Computed values

* InGa<sub>2</sub>N<sub>3</sub> [Cc]: r2SCAN Miller coefficient 0.019 pm/V